DFT results

- hexagonal close-packed Lu: r2SCAN+rVV10 volume of the conventional unit cell (2 atoms) 57.46 Å³
- cubic Ga16Ir15 (Fm-3m, No. 225): DFT-r2SCAN volume of the conventional unit cell 1747 Å³, number of atoms in the cell 124, volume per atom 14.09 Å³
- Ti2HfTa2Si5 (R3m): PET-OMAD-S (machine-learned potential) volume of the conventional unit cell (hexagonal axes, Z = 3) 499.7 Å³
- Hf3TiSn2 (Fmm2): DFT-PBEsol volume of the conventional unit cell 502.0 Å³, number of atoms in the cell 24
- cubic CdSe (F-43m, No. 216): DFT-PBEsol volume of the conventional unit cell (Z = 4) 224.9 Å³, volume per atom 28.12 Å³
- orthorhombic RhTaSi (Pnma, No. 62): DFT-r2SCAN volume of the conventional unit cell (12 atoms) 173.8 Å³
- rock-salt CoO: DFT-r2SCAN volume of the conventional unit cell (8 atoms) 75.68 Å³
- delta-TiH2: DFT-PBE volume of the conventional unit cell 86.46 Å³, number of atoms in the cell 12